DFT results

With r2SCAN meta-GGA, we obtain for Pt$_2$Zn [Pnma] a product of resistivity and electron mean free path along the least favourable axis of 17.6 ×10⁻¹⁶ Ω m².
With r2SCAN meta-GGA, we obtain for a neutral oxygen vacancy in CaNb$_2$O$_4$ [Pbcm] (site 4d at 0.49 0.64 0.25, O-rich) a formation energy without structural relaxation of 5.98 eV and a ΔM$_{net}$ of 0.0 Bohr magnetons.
Calculations on LaAg2AlPb [I4mm] (I4mm order with 100% unlike pairs) with N12 yield a density of states N(E) averaged over approximately E$_F$ ± 0.4 eV of 0.487 states/eV per atom.
With HSE06 + SOC, we obtain for holes in Pb$_3$Ti$_2$O$_7$ [I4/mmm] a thermopower at 600 K for a doping level of 1e+18 cm⁻³ of 604 uV/K, a thermopower at 600 K for a doping level of 1e+19 cm⁻³ of 406 uV/K, a thermopower at 600 K for a doping level of 1e+20 cm⁻³ of 210 uV/K and a thermopower at 600 K for a doping level of 1e+21 cm⁻³ of 61 uV/K.